r²SCAN run on (103)-oriented SrRhIrGa2 surface (No. 119), Ir termination above Ga finished: E_vac − E_F = 4.17 eV
r²SCAN run on ScCu6Si2 (P4/mmm), (111) surface finished: E_vac − E_F = 4.42 eV
r²SCAN run on (0001)-oriented ScMn6Sn6 surface (No. 191), 2 Sn termination above Sn finished: E_vac − E_F = 4.57 eV
r²SCAN run on (100)-oriented G-phase Ta6Fe16Si7 surface, Ta4Si3 termination above 4 Fe finished: E_vac − E_F = 4.19 eV
r²SCAN run on (10-11)-oriented PrNi5 surface (No. 191), half a layer of Ni termination above Ni and PrNi2 finished: E_vac − E_F = 4.02 eV
r²SCAN run on (100)-oriented HfTi2N surface (No. 65), 4.6 Å slab finished: E_vac − E_F = 4.16 eV
r²SCAN run on (100)-oriented CaNiGa6 surface (No. 123), 4 Ga termination above CaNiGa2 finished: E_vac − E_F = 4.56 eV
r²SCAN run on (10-10)-oriented YNiCu4 surface (No. 187), YCu termination above Ni finished: E_vac − E_F = 3.30 eV
r²SCAN run on (10-11)-oriented La5Sn3 surface (No. 193), La termination above Sn finished: E_vac − E_F = 2.94 eV
r²SCAN run on (11-21)-oriented YRu3Si2 surface (No. 191), YRu2Si2 termination above Ru finished: E_vac − E_F = 4.46 eV
r²SCAN run on LiSmGe (P-62m), (10-10) surface, ending in Li over Ge finished: E_vac − E_F = 3.13 eV
r²SCAN+D3(BJ) run on (11-20)-oriented SrMgGa4 surface (No. 187), 6.6 Å slab finished: E_vac − E_F = 3.38 eV